First-principles data

compound & symmetry & system & theory & result \\
\hline
orthorhombic K₃PuSi₂O₇ & Cmcm, no. 63 & - & r2SCAN+U & modulus of the Pu atomic spin moment with SO coupling 4.28 Bohr magnetons; total spin mag. moment incl. SO coupling 4.86 μB per formula unit \\
orthorhombic Nb₅Cr & Cmmm, no. 65 & under biaxial strain of -2.4% in the (010) plane & PBEsol & cell volume per atom 16.3 Å³/atom \\